First-principles data

| Formula | Symmetry | System | Functional | Phonon-limited resistivity at 300 K [μΩ cm] | lab value |
|---|---|---|---|---|---|
| SmPtAl | Pnma | - | r²SCAN | 53.0 | - |
| tetragonal Zr3Ge2 | P4/mbm | - | GGA-PBEsol | 33.8 | - |
| cubic TaSc3N4 | Pm-3m | - | r²SCAN | 17.5 | - |
| tetragonal Co2EuSi2 | I4/mmm | - | GGA-PBEsol | 13.0 | - |
| rhombohedral W3N2 | R-3c | - | r²SCAN | 94.8 | - |
| MAX-phase V2CGe | - | +2.25% shear strain between [1-100] and [11-20] | GGA-PBEsol | 22.5 | unstrained V2CGe (P63/mmc): resistivity = 36 μΩ cm (300 K) |
| hexagonal Al2Pd | P-62m | - | r²SCAN | 22.2 | - |
| hexagonal Mo2BSn | P63/mmc | - | r²SCAN | 35.6 | - |